First-principles data

| Compound | Space group | Case | Method | Remark | Result |
|---|---|---|---|---|---|
| (10-1)-oriented GaSi3C3N surface | Pm | outermost layer Ga, subsurface C and, on the other side, outermost layer C, subsurface Si | r2SCAN meta-GGA | - | surface energy γ̄ (mean of top and bottom surfaces) 3.76 J/m^2; average isotropic surface stress (positive = tensile) 0.0 N/m |
| HfMo5 | Cmmm | - | r2SCAN meta-GGA | - | mean atomic volume 16.3 Å3/atom |
| Cs2PtI4Br2 | I4/mmm | - | r²SCAN+rVV10 shifted to the HSE06 gap | - | n_∞ 2.30; ion-clamped dielectric constant 5.31; optical constant n at 589 nm 2.86; long-wavelength birefringence 0.237; birefringence at 589 nm 0.625; threshold energy for direct absorption of 1 per micrometer 1.87 eV |
| Ga2TaNbO8 | P2 | - | DFT (PBEsol) | doubtful | electron effective mass m* 1.09 m0 |
| amorphous O-Sc (40 at.% Sc, balance O) | - | interstitial carbon, mean over sites | HSE06 hybrid DFT | this method missed its lab check; a learned potential made the glass | vertical defect level above E_v, charge state 0 to -1 4.97 eV; vertical trap depth below the conduction band edge for q = 0 → -1 0.48 eV; vertical defect level above E_v, charge state -1 to 0 2.09 eV; vertical trap depth below the conduction band edge for q = -1 → 0 3.39 eV; vertical defect level above E_v, charge state -1 to -2 4.92 eV; vertical trap depth below the conduction band edge for q = -1 → -2 0.56 eV |
| Cu6ZnGe | P-6m2 | - | r2SCAN meta-GGA | - | electron-phonon coupling strength 0.30; percentage of the electron-phonon coupling constant λ from the three lowest branches 27 %; superconducting transition temperature 0.00 K; anisotropic T_c 0.00 K; electronic heat capacity coefficient renormalised by electron-phonon coupling 7.2 mJ/(K² mol of formula units); total density of states at E_F (spin up + spin down) 0.29 per eV per atom |
| CaMnO2Br | C2/m | - | r²SCAN+U shifted to the HSE06 gap | - | n_∞ 1.94; ion-clamped dielectric constant 3.77; optical constant n at 589 nm 2.01; long-wavelength birefringence 0.174; birefringence at 589 nm 0.214; Abbe number 15 |
| CoTeS | P3m1 | - | r²SCAN+rVV10 | - | S 3p orbital occupancy per atom 4.5; centre of gravity of the occupied S 3p states with respect to the Fermi energy -3.95 eV |
| Na2ZnNiF6 | P21/c | - | r²SCAN+U | - | convex hull distance ΔE_hull 2 meV atom⁻¹; mass density 4.13 g/cc |
| MgIn6Sn5 | Cmmm | - | r2SCAN meta-GGA | - | mean Bader atomic volume of magnesium 8.9 Å³; mean Bader atomic volume of indium 26.5 Å³; mean Bader atomic volume of tin 29.3 Å³ |
| Ag2CdGeTe2S2 | C2 | - | r²SCAN+rVV10 | - | mass density 5.62 g/cc; E_hull (compound itself excluded from the hull) 35 meV atom⁻¹; atomisation energy per atom 3.12 eV atom⁻¹ |
| Mg2Cd3TeS4 | I-4m2 | conduction electrons | r²SCAN with spin–orbit coupling | - | Seebeck coefficient (1e+18 cm⁻³ doping, 300 K) -285 uV/K; Seebeck coefficient (1e+19 cm⁻³ doping, 300 K) -115 uV/K; Seebeck coefficient (1e+20 cm⁻³ doping, 300 K) -32 uV/K |